Calculated properties

* Ag8Zn4In (C2/m): DFT (r2SCAN) unit cell volume (26 atoms) 433.4 Å³